Calculated properties

W₂AgYO₈ (C2/m) | r2SCAN | Fröhlich α (holes): 5.76 | average LO phonon energy: 52 meV
Tl₃PO₄ (P6₃) | r2SCAN | Fröhlich α (holes): 4.19 | binding energy of the hole polaron: 131 meV | polaronic hole mass: 4.5 m0 | average LO phonon energy: 29 meV
MoO₃ (Pc) | r2SCAN | Fröhlich α (holes): 3.58 | binding energy of the hole polaron: 251 meV | average LO phonon energy: 67 meV
ordered Cu₃Ta₀.₅Nb₀.₅Te₄ (P-4m2) | r2SCAN+rVV10 and r2SCAN | Fröhlich α (holes): 0.077 | binding energy of the hole polaron: 1.4 meV | polaronic hole mass: 0.54 m0 | average LO phonon energy: 18 meV
SrNbF7 (P21/m) | r2SCAN | Fröhlich α (holes): 11.7 | average LO phonon energy: 44 meV
Ca₃Si₂As₄ (P2₁/c) | r2SCAN | Fröhlich α (holes): 0.777 | binding energy of the hole polaron: 23 meV | polaronic hole mass: 0.79 m0 | average LO phonon energy: 30 meV
wurtzite GeSi (P63mc) | r2SCAN | Fröhlich α (holes): 0.001 | binding energy of the hole polaron: 0.026 meV | polaronic hole mass: 0.34 m0 | average LO phonon energy: 51 meV
K3BS3 (P21/c) | r2SCAN+rVV10 and r2SCAN | Fröhlich α (holes): 6.23 | average LO phonon energy: 25 meV
NbScMg₂O₆ (R3) | r2SCAN | Fröhlich α (holes): 3.57 | binding energy of the hole polaron: 324 meV | polaronic hole mass: 5.0 m0 | average LO phonon energy: 86 meV